Simulation summary

Formula	Space group	Functional	Remark	Result
Rb3NaIr2O8	C2/m, no. 12	r²SCAN	-	mean Ir spin moment together with the spin it induces in its surroundings 0.96 Bohr magnetons
VMnRuGa	P4mm, no. 99	r²SCAN	-	mean V spin moment together with the spin it induces in its surroundings 1.15 Bohr magnetons; mean Mn spin moment together with the spin it induces in its surroundings 3.22 Bohr magnetons
SrZnCo2F8	P2/m	r2SCAN+U	-	mean Co spin moment together with the spin it induces in its surroundings 3 Bohr magnetons
Mg2TiTa2O8	C2/c	r2SCAN+U	-	mean Ti spin moment together with the spin it induces in its surroundings 2 Bohr magnetons
La4CuO7	C2/m, no. 12	r²SCAN	-	mean Cu spin moment together with the spin it induces in its surroundings 0.54 Bohr magnetons
RbNaCuBr4	P-1, no. 2	r2SCAN+U+rVV10	-	mean Cu spin moment together with the spin it induces in its surroundings 1 Bohr magnetons
Tl2CoBr4	P21/m	r2SCAN+U+rVV10	-	mean Co spin moment together with the spin it induces in its surroundings 3 Bohr magnetons
YMnFeP2	I-4m2, no. 119	r²SCAN	With all its spins parallel, the crystal lies 11 meV per spin above this order in r2SCAN, which is far less than in the model. So its spins don't follow the model, and none of these values can be relied on	mean Mn spin moment together with the spin it induces in its surroundings 2.7 Bohr magnetons; mean Fe spin moment together with the spin it induces in its surroundings 1.92 Bohr magnetons
Ba2CuRuO6	I4/mmm, no. 139	r²SCAN	-	mean Cu spin moment together with the spin it induces in its surroundings 0.96 Bohr magnetons; mean Ru spin moment together with the spin it induces in its surroundings 1.94 Bohr magnetons
K3RuBr6	P21/c	r2SCAN+rVV10	-	mean Ru spin moment together with the spin it induces in its surroundings 1 Bohr magnetons
KOsF8	P4/nmm, no. 129	r²SCAN	-	mean Os spin moment together with the spin it induces in its surroundings 1 Bohr magnetons
Cs2MnP4O12	P21/c	r2SCAN+U	-	mean Mn spin moment together with the spin it induces in its surroundings 5 Bohr magnetons
La2CrC2	P4_2/mnm, no. 136	r²SCAN	-	mean Cr spin moment together with the spin it induces in its surroundings 0.93 Bohr magnetons
Sc3ZrCu4	P4/mmm, no. 123	r²SCAN	-	mean Zr spin moment together with the spin it induces in its surroundings 0.73 Bohr magnetons
EuYb2SbI3	P4/mmm	r2SCAN+U	-	mean Eu spin moment together with the spin it induces in its surroundings 6.98 Bohr magnetons
CrFeRuSi	F-43m	r²SCAN	-	mean Cr spin moment together with the spin it induces in its surroundings 1.98 Bohr magnetons
NbMoMn4	F-43m, no. 216	r²SCAN	With all its spins parallel, the crystal lies 146 meV per spin above this order in r2SCAN, which is far less than in the model. So its spins don't follow the model, and none of these values can be relied on	mean Mn spin moment together with the spin it induces in its surroundings 2.79 Bohr magnetons
CuMn3O8	R-3m, no. 166	r²SCAN	-	mean Mn spin moment together with the spin it induces in its surroundings 2.65 Bohr magnetons
Ra4NiRe2O12	R-3m	r2SCAN+U	-	mean Ni spin moment together with the spin it induces in its surroundings 2 Bohr magnetons
Sr2ErMoO6	P21/c	r2SCAN+U	-	mean Mo spin moment together with the spin it induces in its surroundings 1 Bohr magnetons
NiSb2O4	P4_2/mbc, no. 135	r2SCAN+U	-	mean Ni spin moment together with the spin it induces in its surroundings 2 Bohr magnetons
TlPbCo2Br8	R-3, no. 148	r²SCAN	-	mean Co spin moment together with the spin it induces in its surroundings 3.49 Bohr magnetons
Ti2IrZn2	Cmmm, no. 65	r²SCAN	-	mean Ti spin moment together with the spin it induces in its surroundings 0.72 Bohr magnetons
MnPdPtO6	P-31c, no. 163	r²SCAN	-	mean Mn spin moment together with the spin it induces in its surroundings 3 Bohr magnetons
LiCrGe2O6	P21/c	r2SCAN+U	-	mean Cr spin moment together with the spin it induces in its surroundings 3 Bohr magnetons
FrGd2CuS4	Cmcm	r2SCAN+rVV10	-	mean Gd spin moment together with the spin it induces in its surroundings 7 Bohr magnetons
TiAu4	I4/m	r²SCAN	The state that began with all its spins parallel has moments of quite other sizes, and lies 13 meV per spin above this order in r2SCAN, which is far less than in the model. So its spins don't follow the model, and none of these values can be relied on	mean Ti spin moment together with the spin it induces in its surroundings 0.54 Bohr magnetons
FeAlW2O8	P-1, no. 2	r²SCAN	-	mean Fe spin moment together with the spin it induces in its surroundings 3.78 Bohr magnetons
Fr2CrS2	Ibam, no. 72	r²SCAN	-	mean Cr spin moment together with the spin it induces in its surroundings 3.83 Bohr magnetons
ScCoBN	P4/nmm, no. 129	r²SCAN	-	mean Co spin moment together with the spin it induces in its surroundings 0.10 Bohr magnetons
NaPbCrCl6	P-31c, no. 163	r2SCAN+U+rVV10	-	mean Cr spin moment together with the spin it induces in its surroundings 3 Bohr magnetons
K2CrH5	P4/mmm, no. 123	r²SCAN	-	mean Cr spin moment together with the spin it induces in its surroundings 3.03 Bohr magnetons